Computed values

Within r2SCAN, selenium at an interstitial site in Hf5CN4 [R-3m, no. 166] (remark: with one C atom pushed out of its site, sensitive to the k-mesh, with the framework broken) is found to have a binding energy Eb of one inserted Se atom of -7.06 eV.